Within Boltzmann equation in PBEsol, ZnMnGa₄Se₈ (P-4, #81) (temperature: 300) is found to have a mean width of the phonons, as a share of their frequency, at 300 K by the Boltzmann equation in PBEsol of 1.00 % and a share of the lattice thermal conductivity that is tunnelling between modes at 300 K by the Boltzmann equation in PBEsol of 2.00 %.

Fe₁₄Ru₄IrGa₄Te₄ (P4/mmm, #123) was studied in DFT (r2SCAN), where its density equals 8.42 g/cm³, its energy above competing phases equals 214 meV/atom, its cohesive energy equals 4.37 eV/atom and its states at Fermi level equals 0.60 per eV per atom.

BaMn2V2O8 (R-3) was studied in r2SCAN+U, where its shear modulus equals 38.8 GPa, its Young's modulus equals 98.7 GPa, its Poisson ratio equals 0.27, its density equals 4.58 g/cm³, its hydrostatic bulk modulus equals 65.0 GPa and its universal anisotropy index equals 0.76.

Within DFT (r2SCAN), RuAsTe (P21/c) (at 300 K) is found to have a lattice thermal conductivity within one 100 nm grain (a) of 11 W/(m K), a lattice thermal conductivity within one 100 nm grain (b) of 12 W/(m K) and a lattice thermal conductivity within one 100 nm grain (c) of 12 W/(m K).